Compound  Space group  Functional  Result
GaAuAgMg2  No. 11  r²SCAN  optical reflectivity R at 450 nm 65 %; optical reflectivity R at 550 nm 62 %; optical reflectivity R at 633 nm 68 %; optical reflectivity R at 650 nm 70 %
Cu6BaO4  No. 14  r2SCANh  E_form -0.94 eV atom⁻¹